DFT results

## orthorhombic Ge₂La₇Pt₂ (space group No. 44)
r2SCAN results
computed E_gap with SO coupling: 0.00 eV

## rhombohedral DyNaSe₂ (space group No. 166), Mg at the Dy position
r2SCAN+rVV10 with HSE06 band edges results
remark: further charges may be stable
number of unpaired electrons outside 4f shells in charge state 0: 1
number of unpaired electrons outside 4f shells in charge state -1: 0.00

## cubic Ge₃P₄ (space group No. 215), (100) slab
the study of adsorption in HSE06+D4 (starting from r2SCAN's structures) results
remark: at this coverage
ΔE_ads of C (HSE06-D4): 4.68 eV

## monoclinic Cu₂Se₅Sr₂Th (space group No. 12)
r2SCAN+rVV10 results
κ_lat along the a axis at room temperature from the phonon Boltzmann equation in r2SCAN: 1.01 W/m-K
b-axis lattice thermal conductivity at room temperature from the Boltzmann transport equation with r2SCAN: 1.95 W/m-K
κph ∥ c (300 K, BTE, r2SCAN): 0.92 W/m-K
Λ at κ_cum/κL = 0.5 (r2SCAN phonon BTE, 300 K): 18.6 nm
direction-averaged phonon thermal conductivity of the isotopically pure crystal at room temperature from the Boltzmann transport equation with r2SCAN: 1.29 W/m-K
relative weight of four-phonon processes in the scattering of heat-conducting phonons at room temperature (r2SCAN Boltzmann transport): 16.4 %

## tetragonal Cr₂FeV₃ (space group No. 123)
r2SCAN results
λ at the reflectance dip: 570 nm
dip reflectivity R_dip: 52 %

## monoclinic C₁₅H₁₄ClN (space group No. 9)
HSE06 results
computed min. direct gap: 3.42 eV
computed E_gap with SO coupling: 3.40 eV

## cubic CSi (space group No. 205), (210) slab
r2SCAN results
surface energy per unit area: 2.01 J/m2
observed: CSi (phase not stated): mean surface energy 2.8 J/m² (ceramic)

## monoclinic Ag₂GeHgS₃Se (space group No. 8), Se monovacancy, optimal growth conditions for forming the defect
r2SCAN with HSE06 band edges results
remark: further charges may be stable
formation energy (EF = Eg/2): 1.19 eV

## monoclinic F₇HfRb₃ (space group No. 8)
r2SCAN results
distance to the convex hull: 0.0 meV atom⁻¹
crystal binding energy relative to isolated atoms: 4.89 eV atom⁻¹
crystal density: 4.33 g/cm3
E_form (SOC): -3.552 eV atom⁻¹

## ZrSi(010)/Ag₂O₃(010) interface
r2SCAN+rVV10 results
minimum distance across the interface d_min: 1.65 angstrom
dipole-induced potential shift at the interface: -1.56 eV

## tetragonal In₂SnSrZn (space group No. 107)
r2SCAN results
E_form: -0.40 eV atom⁻¹

## orthorhombic LiO₅V₂ (space group No. 31)
r2SCAN+U results
paramagnetic Curie–Weiss temperature: -55 K

## Y2ZrIr2 (space group Immm)
r2SCAN results
Y 4d contribution to N(EF) in states per eV per Y atom: 0.60
Zr 4d contribution to N(EF) in states per eV per Zr atom: 1.19
Ir 5d contribution to N(EF) in states per eV per Ir atom: 0.28

## tetragonal MoO₂(100)/CaZrO₃(001) interface
r2SCAN+rVV10 results
minimum distance across the interface d_min: 1.81 angstrom
dipole-induced potential shift at the interface: 2.00 eV

## monoclinic MoO₅Sc₂ (space group No. 15)
r2SCAN results
magnetic moment: 0.00 μB/atom

## monoclinic Ag₄In₂Zn (space group No. 12)
r2SCAN results
zinc electric field gradient (Vzz): -5.20 ×10²¹ V/m²
Zn-site field-gradient asymmetry parameter: 0.94
magnitude of CQ(Zn): 15.3 MHz
max. NQR freq. (Zn): 4.09 MHz
indium electric field gradient (Vzz): 12.0 ×10²¹ V/m²
In-site field-gradient asymmetry parameter: 0.52

## hexagonal F₆GeK₂ (space group No. 186), (112̄0) slab, terminated by 2 F, with K₂GeF₂ beneath
r2SCAN results
E − E_VBM of occupied surface states: 0.43 eV
tensile surface stress τ averaged over in-plane directions: 0.0 N/m

## trigonal Cd₂STe (space group No. 156)
r2SCAN+rVV10 results
incompressibility: 50 GPa

## tetragonal B₂Fe₅Sc₂W (space group No. 127)
r2SCAN results
number of electrons in occupied 2p states per B atom: 2.8
DOS-weighted average of E − EF over occupied B 2p states: -3.77 eV

## orthorhombic GeNZr₃ (space group No. 63), (001) slab, Zr-terminated, with N beneath
r2SCAN results
workfunction: 3.37 eV

## monoclinic O₇Si₂SrZr (space group No. 5)
r2SCAN results
maximum Pockels coefficient r_max: 3.44 pm/V
maximum electro-optic figure of merit n³r: 19.2 pm/V
max. EO figure of merit n³r/εr (εr parallel to the field): 1.39 pm/V

## orthorhombic CuKS₄Y₂ (space group No. 63)
HSE06 results
high-frequency relative permittivity: 5.35
refraction index: 2.31
birefringence magnitude: 0.175
sub-bandgap reflectance: 0.157
αel: 25.7 Å³ per formula unit

## cubic HgIr₇ (space group No. 225), (111)-plane biaxial strain: -1.5%
PET-MAD-S 1.6 (machine-learned potential) results
atomic volume: 14.5 Å³/atom

## tetragonal Au₄Nb₅Si₄ (space group No. 87)
r2SCAN results
silicon electric field gradient (Vzz): 0.82 ×10²¹ V/m²

## cubic CoIrScZr (space group No. 216)
r2SCAN results
density of states at the Fermi level: 0.33 per eV per atom

## SrCa2In2N4 (space group Pnnm)
r2SCAN results
E_form: -0.59 eV atom⁻¹

## rhombohedral As₂KSn₂ (space group No. 166)
PBEsol results
atomic volume: 27.9 Å³/atom

## Pm-3m RuAl(110) on Pm-3m FeNi3(110)
r2SCAN+rVV10 results
work of separation (WoS): 4.23 J/m2
minimum distance across the interface d_min: 2.34 angstrom
contact potential difference: 0.46 eV

## tetragonal Cu₆FeSe₈Ti (space group No. 111)
r2SCAN results
E_form: -0.47 eV atom⁻¹

## BeO(112̄0) deposited on SnO₂(100), lattice match 2
r2SCAN+rVV10 with HSE06 band edges results
hole barrier from BeO into SnO₂: -0.170 eV
electron barrier from SnO₂ into BeO: 6.57 eV

## rhombohedral Ga₇NSb₆ (space group No. 160)
PET-OMat-S (machine-learned potential) results
wavenumber of the lowest-lying optical phonon at the Brillouin zone centre (negative if imaginary): -91.94 1/cm

## tetragonal GaNb₅Sb₂ (space group No. 140)
r2SCAN results
modulus of rigidity (G): 94 GPa
Young's modulus: 239 GPa